{"formula": "w-AlN", "case": "Ge-for-Al substitution adjacent to the H interstitial", "xc": "r2SCAN", "transition level ε(2+/0) measured from the VBM [eV]": 2.07, "transition level ε(0/2-) measured from the VBM [eV]": 4.51}
{"formula": "α-V2O5", "case": "vanadium interstitial", "xc": "r2SCAN+rVV10 with HSE06 band edges", "remark": "further charges may be stable", "transition level ε(5+/4+) measured from the VBM [eV]": 0.99, "transition level ε(5+/4+) measured down from the CBM [eV]": 2.27, "transition level ε(4+/3+) measured from the VBM [eV]": 1.37, "transition level ε(4+/3+) measured down from the CBM [eV]": 1.89}
{"formula": "HfO2", "sg": "Pca21", "case": "Sc on Hf's site next to Sc on Hf's site", "xc": "HSE06", "remark": "the host may rearrange around Sc_Hf–Sc_Hf(+1)", "transition level ε(1+/0) measured from the VBM [eV]": 0.53, "transition level ε(1+/0) measured down from the CBM [eV]": 5.56}
{"formula": "ThNF", "sg": "R-3m", "case": "N interstitial", "xc": "r2SCAN with HSE06 band edges", "transition level ε(1+/0) measured from the VBM [eV]": 0.92, "transition level ε(1+/0) measured down from the CBM [eV]": 2.36, "transition level ε(0/1-) measured from the VBM [eV]": 1.01, "transition level ε(0/1-) measured down from the CBM [eV]": 2.28}
{"formula": "Si36.36N18.18O45.45 glass", "case": "Ni-for-Si substitution, ⟨…⟩ over sites", "xc": "r2SCAN", "remark": "the same calculation in HSE06 failed its lab check in oxides; a learned potential made the glass", "transition level ε(0/1-) measured from the VBM [eV]": 0.72, "transition level ε(1-/2-) measured from the VBM [eV]": 2.48}
{"formula": "CaSc2TiO6", "sg": "R3", "case": "Sc on Ca's site", "xc": "r2SCAN with HSE06 band edges", "remark": "further charges may be stable; Its formation energy is below zero at every Fermi level, so either the crystal takes up this defect in bulk, or a competing phase that would limit it isn't listed", "transition level ε(1+/0) measured from the VBM [eV]": 4.10, "transition level ε(1+/0) measured down from the CBM [eV]": 1.11}
{"formula": "wurtzite GaN", "sg": "P63mc", "case": "Fe on Ga's site next to Li on Ga's site", "xc": "HSE06", "transition level ε(1+/0) measured from the VBM [eV]": 0.14, "transition level ε(1+/0) measured down from the CBM [eV]": 3.05, "transition level ε(0/1-) measured from the VBM [eV]": 0.64, "transition level ε(0/1-) measured down from the CBM [eV]": 2.55, "transition level ε(1-/2-) measured from the VBM [eV]": 1.34, "transition level ε(1-/2-) measured down from the CBM [eV]": 1.86}
{"formula": "Al7BN8", "sg": "Cm", "case": "Ta-for-Al substitution, at (0.34, 0.24, 0.17) on the 4b Wyckoff position", "xc": "HSE06", "transition level ε(1-/2-) measured from the VBM [eV]": 4.94, "transition level ε(1-/2-) measured down from the CBM [eV]": 0.12}